With r²SCAN, we obtain for Sc3CoIr2Sn3 (space group P-62m) a states at Fermi level with spin-orbit coupling of 0.36 per eV per atom.
With r²SCAN, we obtain for Y2IrGe6 (space group Cmce) a states at Fermi level with spin-orbit coupling of 0.21 per eV per atom.
Calculations on Li3CuU2Se6 (space group P-1) with r²SCAN yield a states at Fermi level with spin-orbit coupling of 0.18 per eV per atom.
Calculations on Cu5Au (space group P-62m) with r²SCAN yield a states at Fermi level with spin-orbit coupling of 0.32 per eV per atom.